Calculated properties

LDA run on pyrochlore lanthanum stannate finished: volume of the unit cell = 1193 Å³, number of formula units Z = 8, volume per atom = 13.56 Å³
r²SCAN run on CoBe2H5 (space group I4) finished: volume of the unit cell (Z = 2) = 92.32 Å³
r²SCAN run on Y4NS3 (space group I4/mmm) finished: unit-cell volume (16 atoms) = 315.0 Å³
OFR2 run on NaGeH (space group P21/m) finished: unit cell volume = 101.5 Å³, number of formula units Z = 2, volume per atom = 16.92 Å³
HSE run on tetragonal SiTaTi (space group P4/nmm, No. 129) finished: cell volume = 98.47 Å³, number of formula units Z = 2
r²SCAN+rVV10 run on tetragonal AgCuSnTe₄Zn (space group I-4, No. 82) finished: unit cell volume (16 atoms) = 477.0 Å³
GGA-PBEsol run on tetragonal manganese mononitride (MnN) (space group I4/mmm, No. 139) finished: unit cell volume = 34.00 Å³, number of formula units Z = 2
vdW-DF2 run on ZnInGaSnN4 (space group Pm) finished: cell volume V = 119.1 Å³, number of atoms in the cell = 8
LDA run on monoclinic Ge₂N₄Si (space group P2₁/m, No. 11) finished: unit cell volume (Z = 2) = 158.5 Å³
revPBE+D3(BJ) run on SrGaGeH (space group P3m1) finished: unit-cell volume (4 atoms) = 74.53 Å³
r²SCAN run on tetragonal B₂InIr₅Y₂ (space group P4/mbm, No. 127) finished: unit-cell volume = 300.2 Å³, number of atoms in the cell = 20, volume per atom = 15.01 Å³
r²SCAN+rVV10 run on rhombohedral AgBr₆NaPd (space group R3, No. 146) finished: volume of the unit cell (hexagonal axes, 27 atoms) = 710.6 Å³, volume per atom = 26.32 Å³
MS-B86bl run on β-molybdenum digermanide (space group I4/mmm, No. 139) finished: conventional cell volume = 90.04 Å³, number of formula units Z = 2
GGA-PBEsol run on Ta3Cu2 (space group Fmmm) (remark: doubtful: it relaxed to a cell whose proportions differ from the given one's by over 8%) finished: unit cell volume (Z = 4) = 305.2 Å³
rev-vdW-DF2 run on trigonal Fe₂Ge₂O₅ (space group P-3m1, No. 164) finished: unit cell volume = 108.9 Å³, number of atoms in the cell = 9, volume per atom = 12.10 Å³
r²SCAN run on tetragonal C₂SiSn (space group P-4m2, No. 115) finished: unit cell volume (4 atoms) = 51.78 Å³, volume per atom = 12.95 Å³
HSE run on rhombohedral Al₂As₂In₃P₃ (space group R3m, No. 160) finished: unit cell volume (hexagonal axes) = 736.9 Å³, number of atoms in the cell = 30
MACE-MPA-0 (machine-learned potential) run on tetragonal GaPdV₂ (space group P4/mmm, No. 123) finished: unit cell volume (Z = 1) = 55.52 Å³
vdW-DF2 run on MgZr3 (space group Fmmm) finished: cell volume (Z = 4) = 375.5 Å³, volume per atom = 23.47 Å³
GGA-PBEsol run on rhombohedral Mg₅O₆Zn (space group R32, No. 155) finished: unit cell volume (hexagonal axes, Z = 3) = 399.5 Å³
HSE run on LaYTe2F2 (space group P2/m) finished: unit cell volume = 318.6 Å³, number of atoms in the cell = 12
r²SCAN+rVV10 run on triclinic CdI₂O (space group P-1, No. 2) finished: unit-cell volume = 1340 Å³, number of formula units Z = 12, volume per atom = 27.91 Å³
AM05 run on cubic AgMgRuSi (space group F-43m, No. 216) finished: unit cell volume = 228.3 Å³, number of formula units Z = 4
MACE-MPA-0 (machine-learned potential) run on orthorhombic AsIn₃P₂ (space group Imm2, No. 44) finished: conventional cell volume = 330.8 Å³, number of formula units Z = 2
r²SCAN+rVV10 run on monoclinic arsenious sulfide (As₂S₃) (space group C2, No. 5) finished: volume of the conventional unit cell = 481.0 Å³, number of formula units Z = 4, volume per atom = 24.05 Å³
SevenNet-0 (machine-learned potential) run on hexagonal LuO₆Sc₂Y (space group P-6m2, No. 187) finished: cell volume (20 atoms) = 271.3 Å³
r²SCAN run on tetragonal La₈O₃Sn₄ (space group P4mm, No. 99) finished: unit-cell volume = 425.7 Å³, number of atoms in the cell = 15
r²SCAN+rVV10 run on tetragonal Ca₅PoSe₄ (space group I4/m, No. 87) finished: cell volume (20 atoms) = 549.8 Å³
r²SCAN+rVV10 run on Pt3Ge2Te (space group Pnma) finished: unit cell volume = 451.2 Å³, number of atoms in the cell = 24
GGA-PBEsol run on monoclinic Mg₂O₂S₂Zr (space group Cm, No. 8) finished: volume of the conventional unit cell (14 atoms) = 243.9 Å³
LDA run on NaSrAs (space group F-43m) finished: conventional cell volume (Z = 4) = 350.6 Å³
r²SCAN run on tetragonal tin difluoride (SnF₂) (space group P4/nmm, No. 129) finished: unit cell volume (Z = 2) = 128.2 Å³, volume per atom = 21.37 Å³